Computed values

Formula  Space group  Theory  Result
orthorhombic Mo₂HfZrSi₄  Pmm2  optB88-vdW  conventional cell volume 134.9 Å³; number of atoms in the cell 8
NaMnGe2O6  C2/c  r2SCAN+rVV10  conventional cell volume 456.4 Å³; number of formula units Z 4
monoclinic Pt₃YB  P2₁/m  r2SCAN  conventional cell volume 157.6 Å³; number of formula units Z 2
trigonal SnTaSe₄  P3̄m1  PBE+D3(BJ)  conventional cell volume (Z = 1) 140.0 Å³
Cs2SnI6  Fm-3m  LAK  conventional cell volume (Z = 4) 1668 Å³
tetragonal Tl₅Au₂Tc  P4/nmm  r2SCAN  conventional cell volume (16 atoms) 401.8 Å³
tetragonal Fe₂CaAsP  I4mm  r2SCAN  conventional cell volume 173.7 Å³; number of atoms in the cell 10
rhombohedral Sn₂NaAgF₆  R3  HSE06  conventional cell volume (hexagonal axes, Z = 3) 488.3 Å³